DFT (r2SCAN) gives Ag2HgSnSe4 (space group I-42m) a unit cell volume (Z = 2) of 451.1 Å³.
AM05 gives monoclinic WAs2 (space group C2/m, #12) a volume of the conventional unit cell (12 atoms) of 198.3 Å³ and a volume per atom of 16.53 Å³.